First-principles data

compound & symmetry & case & theory & tensile surface stress averaged over directions [N/m] \\
\hline
(001) TaNb$_2$Ir surface & P4$_2$/mmc & top layer a half-occupied layer of Ta, then Nb$_2$Ir & r2SCAN meta-GGA & 3.0 \\
MnU2N3 & Immm & (101) surface, ending in U over N & r2SCAN meta-GGA & 1.1 \\
(021) Pu$_3$Co surface & Cmcm & top layer Pu, then PuCo & r2SCAN meta-GGA & 0.8 \\
(100) LaCoIn$_5$ surface & P4/mmm & top layer a half-occupied layer of In, then LaCoIn$_2$ & r2SCAN meta-GGA & 0.8 \\
(103) distrontium rhodate surface & I4$_1$/acd & top layer SrO (out of Sr$_2$RhO$_2$), then O, SrRhO (out of Sr$_2$RhO$_2$), O, O, Sr$_2$RhO$_2$, O, O, Sr$_2$RhO$_2$ and O & r2SCAN meta-GGA & 0.4 \\
Sc5Ir4Ag & P4/mmm & (101) surface, ending in ScIr over ScIr and ScAg & r2SCAN meta-GGA & 0.9 \\
(10$\bar{2}$) Na$_2$CuF$_4$ surface & P2$_1$/c & top layer Na, then F & r2SCAN meta-GGA & 0.4 \\
(100) A15 Zr$_3$Au surface & Pm$\bar{3}$n & top layer a half-occupied layer of Zr, then Zr$_2$Au & r2SCAN meta-GGA & 1.8 \\
(103) BaIr$_2$P$_2$ surface & I4/mmm & top layer Ir, then P & r2SCAN meta-GGA & -0.2 \\
(10$\bar{1}$0) Zr$_5$CoSb$_3$ surface & P6$_3$/mcm & top layer Sb, then Zr & r2SCAN meta-GGA & 2.4 \\
AuNi4Tb(1 1 0) surface & F-43m, cubic & terminated by half a plane of Ni over TbNi2Au & r2SCAN meta-GGA & 1.7 \\
LiReO4 & P-1 & (001) surface, ending in 3 O over Li & r2SCAN meta-GGA & 0.1 \\
Zr6SiSb2 & P-62m & (10-10) surface, ending in Zr over Sb & r2SCAN meta-GGA & 0.8 \\
Na3POS3 & Cmc21 & (010) surface, ending in Na2S over NaS2 & r2SCAN meta-GGA & 0.2 \\
(101) HoOs$_2$Si$_2$ surface & I4/mmm & top layer a half-occupied layer of Ho, then Os & r2SCAN meta-GGA & 0.7 \\
(10$\bar{1}$1) ternary skutterudite Rh$_2$Ge$_3$Se$_3$ surface & - & top layer a half-occupied layer of Ge$_2$Se$_2$, then GeSe$_2$, Ge, 4 Rh, Ge, GeSe$_2$, Ge$_2$Se$_2$ and GeSe$_2$ & r2SCAN meta-GGA & 0.3 \\